DFT results

compound; symmetry; theory; result
low cristobalite (SiO2); -; CHGNet 0.3.0 (machine-learned potential); "conventional cell volume 186.2 Å³; number of atoms in the cell 12; volume per atom 15.52 Å³"
InGa3Te2S2; P3m1, no. 156; optPBE-vdW; "conventional cell volume 228.7 Å³; number of formula units Z 1"